{"formula": "La6TeO12", "sg": "R-3", "xc": "r²SCAN", "B/G": 2.38, "speed of sound (longitudinal) [km/s]": 5.69, "transverse sound velocity [km/s]": 2.96, "mean sound velocity vm [km/s]": 3.31, "θD [K]": 389, "amorphous limit of the lattice thermal conductivity [W m⁻¹ K⁻¹]": 1.0}
{"formula": "intermetallic La3Pt2Al9", "sg": "Immm", "xc": "r²SCAN", "DOS at EF with SOC [per eV per atom]": 0.40, "atomization energy per atom with SOC [eV atom⁻¹]": 4.60}
{"formula": "CoSiTe", "sg": "P2_1/c", "xc": "r2SCAN+rVV10", "theoretical band gap Eg [eV]": 0.6}
{"formula": "Ba3Sb2F", "sg": "Cmcm", "xc": "r2SCAN+rVV10", "spectral reflectance R(λ) at 450 nm [%]": 29, "spectral reflectance R(λ) at 550 nm [%]": 30, "spectral reflectance R(λ) at 633 nm [%]": 24, "spectral reflectance R(λ) at 650 nm [%]": 23}
{"formula": "Ca3Mn2WO9", "sg": "P21/c", "xc": "r2SCAN+U", "mean atomic volume [Å³ per atom]": 11}
{"formula": "scandium selenide Sc3Se4", "sg": "R-3m", "xc": "r²SCAN", "current spin polarization P (majority minus minority) [%]": 0.00, "minimum directional plasma frequency [eV]": 0.41, "maximum plasma frequency over all directions [eV]": 2.86, "ρλ product [10⁻¹⁶ Ω m²]": 36.6, "product of bulk resistivity and mean free path along the most favourable axis [10⁻¹⁶ Ω m²]": 24.7, "root-mean-square Fermi speed ⟨v_F²⟩^(1/2) [10⁵ m/s]": 4.04}
{"formula": "magnesium nickel zinc germanide Mg2NiZnGe2", "sg": "P-4m2", "case": "spin-orbit: if heavy", "xc": "r²SCAN", "ρ(300 K) for 8 nm × 8 nm wire (r2SCAN, SOC-corrected where applicable) [micro-ohm cm]": 24.3}
{"formula": "magnesium gallium tin sulfide MgGaSnS4", "sg": "Imma", "xc": "r²SCAN", "heat of formation [eV atom⁻¹]": -0.9}